DFT results

trigonal ZnCu2 (#164) | rev-vdW-DF2 | net magnetic moment μ 0.0 μ_B/atom
C14H14Br2N4Pb (P2/c) | r2SCAN+rVV10 | E_hull 220 meV atom⁻¹ | cohesion energy 4.81 eV atom⁻¹ | D_calc 2.20 g/cm3 | spin-orbit-corrected formation energy per atom -0.061 eV atom⁻¹
monoclinic NbScO4 (#12) | DFT (LDA) | total-energy difference E − E_P2/c 26.36 meV atom⁻¹
rhombohedral SnPb3Se3Te (#160), -1% biaxial strain in the (0001) plane | PET-OMat-S (machine-learned potential) | lowest optical phonon frequency at Γ (imaginary shown as negative) 19.85 cm⁻¹
orthorhombic Sn3Zn2Ca2 (#63) | DFT-r2SCAN | real part of the relative permittivity at 633 nm 1.3 | optical dielectric constant (imaginary part, 633 nm) 30
tetragonal ZnLaPO (#129), (100) face, ZnLaPO-terminated, with ZnLaPO beneath | DFT-r2SCAN | surface energy 1.0 J m⁻²
Am4Pd3Cu (Pmm2) | DFT-r2SCAN | magnitude of ms(Am) with SOC 6.20 μB | total spin moment (SOC included) 27.34 μB per formula unit
KIn(CO3)2 (R-3) | DFT-r2SCAN | average second-order on-site IFC of K atoms 47 N/m | average second-order on-site IFC of In atoms 270 N/m | average second-order on-site IFC of C atoms 886 N/m | average second-order on-site IFC of O atoms 397 N/m
tetragonal Ni2ZrZn (#123), on the lattice of MgZrNi2 | TPSS | DOS near EF (about ±0.2 eV) 0.779 states/eV per atom | mean magnitude of the group velocity on the Fermi surface 3.367 10⁵ m/s
monoclinic CaTeO3 (#4) | DFT-r2SCAN | G 20.2 GPa | elastic modulus (E) 49.3 GPa | Poisson ratio 0.22 | D_calc 4.17 g/cm3 | B 25.0 GPa | elastic anisotropy (universal index) 1.5
orthorhombic ordered Ba0.5Ca0.5O (#62), missing Ba atom | r2SCAN with HSE06 band edges (remark: further charges may be stable) | unpaired-electron count n_unp at a net charge of +2 0.00 | unpaired-electron count n_unp at a net charge of -1 1 | unpaired-electron count n_unp at a net charge of -2 0.00
tetragonal ZnFeMn2 (#123) | DFT-r2SCAN | net magnetic moment μ 2.5 μ_B/atom
orthorhombic Bi3In3La2 (#47) | r2SCAN+rVV10 | worst-axis ρ0λ 26.8 ×10⁻¹⁶ Ω m²
monoclinic NbYO4, Sr-for-Nb substitution, 1 in 4 | DFT (LDA) | total spin moment per cell 3 μB | maximum site-projected spin moment 0.335 μB
rhombohedral NbZr3C2N2 (#166) | DFT-r2SCAN | plasma frequency 6.10 eV | root-mean-square Fermi velocity 7.54 ×10⁵ m/s | figure of merit ρ0λ 10.4 ×10⁻¹⁶ Ω m² | lowest Drude plasma frequency 5.71 eV | Drude plasma energy (maximum over directions) 6.29 eV | product of bulk resistivity and mean free path (ρ0λ) along the optimal axis 9.91 ×10⁻¹⁶ Ω m²
monoclinic NiLa2PN (#11) | DFT-r2SCAN (remark: metallic, and in good metals electrons carry most of the heat) | B/G ratio 2.25 | vl 4.93 km s⁻¹ | shear sound velocity 2.61 km s⁻¹ | average speed of sound 2.91 km s⁻¹ | Debye temperature (ΘD) 322 K | amorphous limit of the lattice thermal conductivity 0.78 W/mK
tetragonal LiRbSe (#129) | r2SCAN+rVV10 | average volume per atom 26 Å^3/atom
orthorhombic WTaCa2N5 (#36) | DFT-r2SCAN (remark: signs depend on the cell's orientation) | piezoelectric stress coefficient e15 0.83 C/m2 | piezoelectric stress coefficient e24 0.59 C/m2 | piezoelectric stress coefficient e31 -0.67 C/m2 | piezoelectric stress coefficient e32 -0.56 C/m2 | piezoelectric stress coefficient e33 0.36 C/m2
orthorhombic SbP5O14 (#62), Li in an interstitial position, in the growth that favours it most | r2SCAN with HSE06 band edges (remark: further charges may be stable) | formation energy at the VBM for charge state +1 -2.73 eV | formation energy at the VBM for charge state 0 2.33 eV
monoclinic C4O2Te4 (#14) | r2SCAN+D3(BJ) (remark: doubtful) | average electron effective mass 1.68 m₀
TaFeIr2 (I-4m2) | DFT-r2SCAN (remark: not the ground state; without LO-TO splitting) | top zone-centre optical mode 235 cm⁻¹
triclinic C11H14ClNO3S (#2) | r2SCAN+rVV10 | calculated min. direct gap 4.05 eV
monoclinic Co3Dy2Si5 (#15) | DFT-r2SCAN | net non-4f magnetic moment 0.00 μB per formula unit
monoclinic WLa2SrO7 (#14) | r2SCAN shifted to the HSE06 gap | static refractive index n(0) 2.10 | ε∞ 4.41 | refractive index at 589 nm 2.15 | birefringence Δn at long wavelengths 0.037 | double refraction for 589 nm light 0.043 | Abbe number Vd 28